1. Ag2Th (space group P6/mmm, hexagonal): r2SCAN mean Bader basin volume (Th) 24.2 Å³, mean Bader basin volume (Ag) 22.2 Å³
2. La2AsBr2 (space group P-3m1, trigonal): rev-vdW-DF2 volume 32 Å³ per atom
3. Pd4SnBi (space group F-43m): HSE06 lowest optical phonon at the zone centre (negative if imaginary) -97.63 cm⁻¹
4. amorphous Cu50Co36Ta14: r2SCAN (remark: a learned potential made the glass) density 10.542 g/cm³, mean coordination 12.27, mean bond length 2.584 Å, formation energy 0.132 eV/atom
5. GaMn6YGe5 (space group P-6m2, hexagonal): r2SCAN largest spin moment within a sphere 3.26 μB, best other order less best altermagnet -48 meV per magnetic atom
6. Ni5Cr (space group C2/m, monoclinic): r2SCAN+rVV10 mean surface energy of the equilibrium shape 2.70 J/m², share of the equilibrium shape on its main form of face 35 %, flatness of the equilibrium shape 1.1, elongation of the equilibrium shape 1, sphericity of the equilibrium shape 0.94, formation energy of a 5 nm particle 0.276 eV per atom
7. UFeH6 (space group C2/m): r2SCAN sizes of spin moments (with spin-orbit coupling, U) 1.65 μB, net spin moment (with spin-orbit coupling) 1.91 μB per formula unit
8. Pt2ZrMgSb2 (space group I-42d, tetragonal): r2SCAN with spin–orbit coupling (remark: The undoped crystal's own electrons and holes change the coefficient by 10 μV/K or more up to 10¹⁹ per cm³ at 600 K and up to 10¹⁹ at 900 K, and the second set's often at heavier doping and lower temperature too. Those values hang on the gap, and on giving electrons and holes the same relaxation time. HSE06 gives these bands a gap of 0.46 eV) undoped Seebeck coefficient (300 K) -100 μV/K, undoped Seebeck coefficient (600 K) -17 μV/K, undoped Seebeck coefficient (900 K) 46 μV/K
9. Re4CrN3 (space group P-6m2, hexagonal): revTPSS net magnetic moment 0.0 μB per atom
10. Pt9FeW2 (space group P4/mmm, tetragonal): HSE06 net magnetic moment 0.2 μB per atom
11. ordered Cd0.5Zn0.5Te (space group I-42d, tetragonal): evGW0 calculated band gap 2.2 eV
12. TaMnCa2O6 (space group P2_1/m, monoclinic): r2SCAN+U and HSE06 highest polar longitudinal frequency 781 cm-1
13. YCaNaF6 (space group P3, trigonal): PET-MAD-S 1.6 (machine-learned potential) lowest optical phonon at the zone centre (negative if imaginary) 84.23 cm⁻¹
14. Ir2NiV (space group P4/mmm, tetragonal): r2SCAN mean Bader basin volume (V) 8.5 Å³, mean Bader basin volume (Ni) 10.2 Å³, mean Bader basin volume (Ir) 16.5 Å³
15. wurtz-stannite MgCu2SiSe4, Gd_Cu center: r2SCAN with HSE06 band edges unpaired electrons outside 4f shells (charge +2) 0.00, unpaired electrons outside 4f shells (charge +1) 1, unpaired electrons outside 4f shells (charge 0) 0.00, unpaired electrons outside 4f shells (charge -2) 0.00
16. Cu3Ca3Si (space group C2/m, monoclinic): r2SCAN plasma frequency 3.25 eV, rms Fermi velocity 4.37 ×10⁵ m/s, resistivity times mean free path 22.0 ×10⁻¹⁶ Ω m², lowest plasma frequency 2.11 eV, highest plasma frequency 3.86 eV, resistivity times mean free path along best axis 16.7 ×10⁻¹⁶ Ω m²
17. BaLaIr2Ge6 (space group Amm2): MACE-MPA-0 (machine-learned potential) bulk modulus 93 GPa
18. tetragonal terbium orthophosphate, Vac_O center, at the defect's most favorable μ limit: r2SCAN with HSE06 band edges (remark: further charges may be stable) formation energy with Fermi level in mid gap 1.27 eV
19. ordered Mg0.5Zn0.5MnO3 (space group R3, rhombohedral): r2SCAN+U mean phonon frequency (Mg) 323 cm-1, mean phonon frequency (Zn) 175 cm-1, mean phonon frequency (Mn) 349 cm-1, mean phonon frequency (O) 479 cm-1
20. Pb6Ba2Li (space group Fm-3m, cubic): r2SCAN formation energy -0.5 eV per atom
21. Pt2YB (space group P6_222, hexagonal): r2SCAN plasma energy (a) 1.3 eV, plasma energy (c) 2.2 eV
22. Mo2TlCs3O8 (space group P-3m1, trigonal): r2SCAN distance to the next valence band 0.51 eV
23. In7Ba (space group P4/mmm, tetragonal): r2SCAN field gradient Vzz (Ba) -0.32 ×10²¹ V/m², field gradient's asymmetry (Ba) 0.00, quadrupole coupling size (Ba) 1.81 MHz, highest NQR line (Ba) 0.905 MHz
24. MnCoO3 (space group R-3, rhombohedral): r2SCAN+U mean electron effective mass 2.70 electron masses
25. CoCaBaF6 (space group P-31c, trigonal): r2SCAN+U energy above hull 75 meV/atom, density 3.78 g/cm³
26. cubic RbClO4 (space group F-43m): r2SCAN mean Bader basin volume (Rb) 27.4 Å³, mean Bader basin volume (Cl) 5.6 Å³, mean Bader basin volume (O) 16.9 Å³
27. LaMg8Al4 (space group I4/mmm): r2SCAN interband ε2 (3 eV) 9.6, interband ε2 (5 eV) 2.6
28. BeGeAs2 (space group I-42d): r2SCAN volume 20 Å³ per atom
29. germanium monoselenide (space group R-3m, rhombohedral), temp. 300 K: r2SCAN+rVV10 median speed (heat carriers along the worst direction) 1.3 km/s, median lifetime (heat carriers along the worst direction) 66 ps
30. Sr3AcV2O8 (space group C2): r2SCAN+U energy above hull 0.0 meV/atom, density 6.26 g/cm³, formation energy with spin-orbit coupling -3.121 eV/atom
31. alpha-quartz silicon dioxide (space group P3_221, trigonal), biaxially strained by -2% in the (0001) plane: SCAN+rVV10 energy relative to the unstrained cell 3.712 meV/atom, mean in-plane stress, positive in tension -2.117 GPa
32. amorphous Si oxynitride with 69% N: r2SCAN+rVV10 (remark: a learned potential made the glass) density 2.83 g/cm³